At the DFT (r2SCAN) level, EuMgSi (space group Pnma, no. 62) shows an elastic constant (C11) of 99.3 GPa, an elastic constant (C12) of 24.7 GPa, an elastic constant (C13) of 27.6 GPa, an elastic constant (C22) of 101 GPa, an elastic constant (C23) of 40.4 GPa and an elastic constant (C33) of 69.7 GPa.

At the DFT (r2SCAN) level, CaCuF8Hg2 (space group P-1, no. 2) shows a volume of 13.6 Å³ per atom.

According to r2SCAN+rVV10 with HSE06 band edges, a Sn-on-Sr antisite in S4SnSr2 (space group Ama2, no. 40) (4b position, fractional coordinates 0.25, 0.19, 0.46) (remark: further charges may be stable) has a unpaired electrons (charge +2) of 0.00, a unpaired electrons (charge +1) of 1 and a unpaired electrons (charge 0) of 0.00.

At the hybrid DFT (HSE06) level, Cl5CuTlV (space group C2/c, no. 15) shows a sizes of the largest moments within atomic spheres (V) of 1.78 μB.

At the DFT (PBEsol) level, C2TaZr (space group R-3m, no. 166) shows a resistivity times mean free path, ρλ (in the basal plane) of 10.83 10⁻¹⁶ Ω m² and a resistivity times mean free path, ρλ (along c) of 9.643 10⁻¹⁶ Ω m².

At the DFT (r2SCAN) level, GaHf3Sb2Ti3 (space group P-62m, no. 189) shows a permittivity at 633 nm (ε1) of 0.04 and a permittivity at 633 nm (ε2) of 19.

At the DFT (r2SCAN) level, Zn2MnAl3S8 (space group R-3m) (at 300 K) shows a frequency below which heat is carried in 100 nm grains (50%) of 80 cm-1 and a frequency below which heat is carried in 100 nm grains (90%) of 206 cm-1.

According to a dielectric-dependent hybrid + SOC, a SrTiO3/BaTiO3 heterostructure, (001) orientation, at the in-plane lattice constant of BaTiO3 (remark: this method failed a lab check: barrier for electrons) has an electron barrier from the first layer into the second of -0.163 eV.

According to DFT (r2SCAN), the neutral Sr vacancy in F2OSb2Sr2Ti2 (space group I4/mmm, no. 139) (Sr-rich limit) has a unrelaxed formation energy of 5.06 eV and a change of net moment of 0.0 μB.

At the DFT (r2SCAN) level, Co8W (space group I4/mmm, no. 139) shows a mean Bader basin volume (W) of 14.0 Å³ and a mean Bader basin volume (Co) of 10.9 Å³.

At the DFT (r2SCAN) level, Ta4Nb3Mo (space group P4/mmm) shows a states at the Fermi level per eV per atom of its element (Ta 5d) of 0.96, a states at the Fermi level per eV per atom of its element (Nb 4d) of 1.14 and a states at the Fermi level per eV per atom of its element (Mo 4d) of 0.98.

At the r2SCAN+D3(BJ) level, C20H14N2S6 (space group P2_1/c, no. 14) (remark: without LO-TO splitting) shows a highest zone-center phonon of 3191 cm⁻¹.

At the r2SCAN+rVV10 level, hexagonal TaS2(0001) on a hexagonal NbN(10-10) substrate shows a work of separation of 0.523 J/m², a shortest distance across of 3.05 Å and a contact potential of 0.558 eV.

At the DFT (r2SCAN) level, GaIr4La2Sn3 (space group P-4m2, no. 115) shows a resistivity times mean free path along worst axis of 29.1 ×10⁻¹⁶ Ω m².

At the r2SCAN with HSE06 band edges level, O vacancy in CaSnO3 (space group Pnma) (site 8d at 0.2 0.55 0.7, in the growth that favours it most) shows a formation energy with Fermi level in mid gap of 0.24 eV.

According to DFT (r2SCAN), Ge2Sc6SiTe3 (space group C2/m, no. 12) has a formation energy of -1.15 eV per atom.

According to DFT (r2SCAN), Mg4PdGa (space group C2/c) has a reflectance (450 nm) of 73 %, a reflectance (550 nm) of 72 %, a reflectance (633 nm) of 74 % and a reflectance (650 nm) of 74 %.

According to DFT (PBEsol), cubic Pb2ScNbO6 (space group Fm-3m) has a volume of 13.3 Å³ per atom.

According to hybrid DFT (HSE06), MgN2Ti (space group R-3m, no. 166) (P = 4.5 GPa) has a change in volume of -1.907 %.

According to r2SCAN+rVV10, Np3Rb4ScTe8 (space group R-3m, no. 166) has a mean Bader charge (Rb) of 0.78 e, a mean Bader charge (Sc) of 1.73 e, a mean Bader charge (Np) of 1.68 e and a mean Bader charge (Te) of -1.23 e.

According to r2SCAN+rVV10, cubic MgAg(110) on a monoclinic V2O5(001) substrate (remark: this method failed a lab check: work of separation) has a work of separation of 2.05 J/m².

According to HSEsol+SOC, Mo3In (space group Cmmm) has a computed band gap of 0.00 eV.

At the r2SCAN+rVV10 level, RbCdIrCl6 (space group P312) shows a distance to the next valence band of 0.01 eV.

According to hybrid DFT (HSE06), ordered BeTe0.6Se0.4 (space group I-4m2, no. 119) has a computed least direct gap of 2.70 eV, a computed band gap with spin-orbit coupling of 2.36 eV and a computed least direct gap with spin-orbit coupling of 2.41 eV.